First-principles data

rev-vdW-DF2 gives Si5C3Ge2 in P3m1 a conventional cell volume (10 atoms) of 142.2 Å³ and a volume per atom of 14.22 Å³.
r2SCAN meta-GGA predicts that Sc5SnSe4 in I4/m, tetragonal has a conventional cell volume (Z = 2) of 428.8 Å³.
DFT-LDA predicts that Zr3N in P6322 has a conventional cell volume of 138.8 Å³ and a number of formula units Z of 2.
OFR2 gives InAu2Sb in Pmmm, orthorhombic a conventional cell volume (Z = 1) of 89.87 Å³ and a volume per atom of 22.47 Å³.